DFT results

With r2SCAN, with independent particles, we obtain for Sn₂La₅O₁₂ in C2/m an optical constant k of the film at 365 nm of 0.00 and a n (film, λ = 365 nm) of 2.04.
Calculations on ZrTi4C5 in C2/m with r2SCAN, with independent particles yield an optical constant k of the film at 365 nm of 2.46 and a n (film, λ = 365 nm) of 2.90.
With r2SCAN, with independent particles, we obtain for Ni₅Ba₂Si₄ in C2/m an optical constant k of the film at 365 nm of 1.82 and a n (film, λ = 365 nm) of 2.17.